| crystal | space group | system | experiment | functional | remark | result |
|---|---|---|---|---|---|---|
| Pt5NiGe3 | Amm2 | - | - | PBEsol+DMFT | - | maximum dynamically screened moment of a d shell in the paramagnetic state 0.051 Bohr magnetons; largest equal-time local magnetic moment of any d shell 0.964 Bohr magnetons; quasiparticle mass enhancement 1.087 |
| magnesium cadmium zinc sulfide (Mg2CdZnS4) | #121 | Zn-on-Mg antisite (ZnMg), optimal growth conditions for forming the defect | - | r2SCAN with HSE06 band edges | - | formation energy for EF in the middle of the band gap 0.02 eV |
| TlBaSrYCu2O7 | #6 | - | - | r2SCAN meta-GGA | - | conduction-band density-of-states effective mass 1.7 mₑ; effective density of states at the conduction band edge at room temperature 5.5e+19 cm^-3; splitting between the lowest CB and the next like-spin CB 0.14 eV; hole effective mass 0.64 mₑ; hole density-of-states effective mass 2.1 mₑ; effective density of states at the valence band edge at room temperature 7.4e+19 cm^-3 |
| Al(111) grown on TaGe2(0001) | - | - | - | r2SCAN+rVV10 | - | work of separation per unit area 2.93 J m-2; minimum atom–atom distance between film and substrate 2.73 Å; contact potential difference Φ(film) − Φ(substrate) -0.373 eV |
| V-Mo-Ru compound V3Mo2Ru | #65 | - | - | r2SCAN meta-GGA | - | shear modulus G 103 GPa; E 272 GPa |
| lanthanum diarsenide (LaAs2) | #14 | Sn substitutional on As (SnAs), Wyck. 4e, frac. coords 0.28 0.62 0.45, defect's lowest-energy growth limit | - | r2SCAN+rVV10 with HSE06 band edges | - | formation energy for EF in the middle of the band gap 1.18 eV |
| scandium molybdenum boride (ScMo2B6) | #191 | - | - | HSE06 hybrid DFT | - | N(E) within ~0.2 eV of EF 0.358 states/eV per atom |
| C2H6ClCuN7 | P21/c | neutral H vacancy, site 4e at 0.4 0.7 0.93, H-rich | - | r2SCAN+rVV10 | - | ΔEf 1.58 eV |
| magnesium tin oxide (Mg2Sn3O8) | #12 | fixed Mg2Ru3O8 cell | - | GGA-PBEsol | - | bulk modulus B0 221 GPa |
| YbOCl | R-3m | at 600 K | - | r2SCAN+rVV10 | - | 50% thermal conductivity accumulation frequency at 100 nm grain size 79 cm-1; 90% thermal conductivity accumulation frequency at 100 nm grain size 141 cm-1 |
| Ta(110) grown on PdGe(111) | - | - | - | r2SCAN+rVV10 | - | work of separation per unit area 4.04 J m-2; minimum atom–atom distance between film and substrate 2.62 Å; contact potential difference Φ(film) − Φ(substrate) 0.202 eV |
| rubidium europium bromide (Rb4EuBr6) | #167 | - | - | r2SCAN+rVV10 | - | conduction-band density-of-states effective mass 0.25 mₑ; effective density of states at the conduction band edge at room temperature 3e+18 cm^-3; splitting between the lowest CB and the next like-spin CB 0.78 eV; opposite-spin CB edge relative to the overall CB minimum 0.06 eV; hole density-of-states effective mass 41 mₑ; effective density of states at the valence band edge at room temperature 6.7e+21 cm^-3 |
| Sr2Ga2O5 | Pbca | - | - | r2SCAN meta-GGA | - | ρ_calc 5.08 g/cm^3; energy above the convex hull of competing phases -1 meV per atom; atomisation energy per atom 5.20 eV/atom |
| Rh4As4SO3 | Cm | - | - | GGA-PBEsol | - | minimum optical phonon frequency ω_min at the Γ point (imaginary modes negative) 119.4 cm-1 |
| silver cadmium aluminum telluride (AgCdAlTe3) | #8 | missing Al atom (VAl) | - | r2SCAN+rVV10 with HSE06 band edges | further charges may be stable | unpaired-electron count n_unp at a net charge of +1 0.00; unpaired-electron count n_unp at a net charge of -1 2; unpaired-electron count n_unp at a net charge of -2 1; unpaired-electron count n_unp at a net charge of -3 0.00 |
| KI | Fm-3m | - | band gap = 6.34 eV | HSE06 hybrid DFT | - | theoretical band gap 5.03 eV |
| SmBi2O4Cl | #123 | - | - | r2SCAN meta-GGA | - | bulk modulus B0 75 GPa |
| CrP3O9 | Cc | - | - | r2SCAN+U | - | bulk modulus B0 68 GPa |
| MnP2O7 | #14 | - | - | r2SCAN+U | - | Mn 3d orbital occupancy per atom 4.7; DOS-weighted average of E − E_VBM over occupied Mn 3d states -4.24 eV; P 3p orbital occupancy per atom 1.1; DOS-weighted average of E − E_VBM over occupied P 3p states -5.39 eV; O 2p orbital occupancy per atom 5.0; DOS-weighted average of E − E_VBM over occupied O 2p states -3.02 eV |
| copper(II) metasilicate (CuSiO3) | #148 | - | - | PBEsol+SOC | - | N(E) within ~0.2 eV of EF 0.538 states/eV per atom; max. atomic spin moment ms 0.617 Bohr magnetons; magnitude of the largest atomic orbital magnetic moment 0.082 Bohr magnetons |
| Ca-Ta-Ru compound CaTa2Ru3 | #123 | - | - | the bands' velocities (r2SCAN, with PBEsol's spin-orbit correction) | - | r2SCAN plasma frequency 2.01 eV |
| V-Ni-Sn compound VNi6Sn | #123 | - | - | r2SCAN meta-GGA | - | theoretical band gap 0.00 eV |
| Sr4ZnCdBi4 | Cm | +3.6% biaxial strain in the (001) plane | - | PBE0 | doubtful | theoretical minimum direct energy gap 0.805 eV |
| yttrium palladium indium silicide (Y3PdIn3Si2) | #189 | - | - | r2SCAN meta-GGA | - | formation enthalpy -0.75 eV/atom |